| Crystal | Symmetry | Case | Method | Lattice thermal conductivity [W/(m K)] | Isotopically pure lattice thermal conductivity [W/(m K)] | Lattice thermal conductivity in 100 nm grains [W/(m K)] | Lattice thermal diffusivity [mm²/s] | Isochoric heat capacity [MJ/(m³ K)] | Heat capacity weighted anharmonic linewidth percent of frequency |
|---|---|---|---|---|---|---|---|---|---|
| LaMg2TaN4 | Pmn21 | at 300 K | r²SCAN | 8.8 | 8.9 | 4.5 | 4.2 | 2.09 | 1.2 |